Q: What does GGA-PBEsol give for Ga₃NP₂ [P3m1]?
A: The volume of the unit cell is 102.5 Å³, the number of atoms in the cell is 6 and the volume per atom is 17.09 Å³.

Task: estimate the PBE+D3(BJ) result for Ga₂InSb₃ [Imm2].
Answer: unit-cell volume (Z = 2) 373.3 Å³

Q: What does GGA-PBE give for BeB₄ [Cmc2₁]?
A: The conventional cell volume (Z = 4) is 133.8 Å³.

Q: What does HSE give for Mo₄WTi₅Ta₂ [I4/mmm]?
A: The conventional cell volume is 388.0 Å³ and the number of formula units Z is 2.

Q: What does r²SCAN give for BiNa₆F₁₂ [P-1]?
A: The unit cell volume is 264.1 Å³ and the number of formula units Z is 1.

Task: estimate the r²SCAN result for Ba8AgAu2 [C2/m].
Answer: unit cell volume (22 atoms) 980.8 Å³

Q: What does vdW-DF-C09 give for ReMo₃S₈ [Pmm2]?
A: The unit cell volume is 206.0 Å³ and the number of atoms in the cell is 12.

Task: estimate the r2SCAN+U+rVV10 result for MoNaCs₂Cl₆ [R3].
Answer: cell volume V (hexagonal axes) 2593 Å³ and number of formula units Z 9

Q: What does rev-vdW-DF2 give for AlGaN₂ [P6₃mc]?
A: The volume of the conventional unit cell (8 atoms) is 85.62 Å³.

Task: estimate the optB88-vdW result for Li2SiO3 [Cmc21].
Answer: unit cell volume 237.6 Å³ and number of atoms in the cell 24

Task: estimate the HSE result for CaMgAgInSe4 [I-4].
Answer: volume of the conventional unit cell (16 atoms) 470.8 Å³ and volume per atom 29.43 Å³

Q: What does r2SCAN+rVV10 give for Zn₂Bi₂Sb₄Te₄Se₃S₄ [P-3m1]?
A: The unit cell volume (Z = 1) is 523.6 Å³.